DFT results

AMSET (r²SCAN's bands fitted to HSE06's, with spin-orbit coupling) run on sulvanite-type copper niobium sulfide, temperature: 300, bands: hse06, carriers: electrons, doping: 19 finished: 1/τ_POP (electrons, pure crystal, 300 K) = 5.9 per ps